compound & space group & case & method & remark & result & lab value \\
\hline
Rb2WI2Cl4 & I4/mmm & - & r2SCAN+U+rVV10 shifted to the HSE06 gap & - & refractive index at long wavelengths 1.98; electronic permittivity 3.91; refractive index at 589 nm 2.09; birefringence at long wavelengths 0.099; birefringence at 589 nm 0.124; onset of direct absorption at 1 per μm 3.28 eV & - \\
trigonal SrAl$_2$Si$_2$O$_8$ & P$\bar{3}$c1, #165 & - & r²SCAN & - & electron Frohlich coupling 2.81; electron polaron binding 169 meV; electron polaron mass 0.85 m_e; hole Frohlich coupling 6.92; mean longitudinal polar phonon 58 meV & - \\
cubic ordered Hf$_{0.5}$Ti$_{0.5}$Ni$_2$ & F$\bar{4}$3m, #216 & - & r²SCAN & - & colour CIELAB (L*) 85; colour CIELAB (a*) 0.00; colour CIELAB (b*) 10; colour CIELAB (C*) 10 & - \\
triclinic Sc$_2$Se$_5$O$_{13}$ & P$\bar{1}$, #2 & - & HSE06 & - & calculated band gap 4.50 eV & - \\
orthorhombic Sr$_2$LaCu$_2$GaO$_7$ & Ima2, #46 & T/K = 300 & r²SCAN & - & cubic forces at classical thermal displacements percent of harmonic 19; four phonon percent of heat carrying phonons scattering 8; tunnelling percent of conductivity 18 & - \\
C6H11N3O6 & P-1 & - & r2SCAN+rVV10 & - & electron density of states mass 9.9 m_e; effective density of conduction states at 300 K 7.8e+20 per cm³; distance to the next conduction band 0.01 eV; hole density of states mass 28 m_e; effective density of valence states at 300 K 3.7e+21 per cm³; distance to the next valence band 0.01 eV & - \\
B-V$_2$O$_5$ & C2/c, #15 & +4.5% shear deformation between [001] and [010] & GW (G0W0@HSE06) & - & calculated band gap 2.84 eV & V2O5 (phase not stated): optical gap 2.2 eV (undoped) \\
cubic barium iridium oxide Ba$_2$IrO$_6$ & Fm$\bar{3}$m, #225 & - & mBEEF & doubtful: it includes the strain energy of another functional's geometry & formation energy -1.78 eV/atom & - \\
monoclinic rubidium mercury indium iodide RbHgInI$_4$ & C2/m, #12 & - & r2SCAN+rVV10 & - & electrons per atom (filled shells, Rb 4p) 6.0; band centre from the valence band top (filled shells, Rb 4p) -10.82 eV; electrons per atom (filled shells, Hg 5d) 10; band centre from the valence band top (filled shells, Hg 5d) -4.69 eV; electrons per atom (filled shells, In 5s) 1.1; band centre from the valence band top (filled shells, In 5s) -6.47 eV & - \\
hexagonal rubidium scandium sulfide RbScS$_2$ & P6$_3$/mmc, #194 & at the lattice parameters of CsScS$_2$ & HSE06 & - & calculated band gap 2.81 eV & - \\
monoclinic nickel sulfide NiS$_2$ & P2$_1$/c, #14 & nanosheet, 4-layer & r2SCAN+rVV10 & - & cleavage energy 0.50 J/m2 & - \\
tetragonal Bi$_2$Cu$_2$ScO$_4$Te$_2$ & I4/mmm, #139 & - & r2SCAN+rVV10 & - & resistivity times mean free path along worst axis 489 ×10⁻¹⁶ Ω m² & - \\